NbVMoSi2 in Cmmm, no. 65 by PET-MAD-S 1.6 (machine-learned potential) -> bulk modulus B_0 178 GPa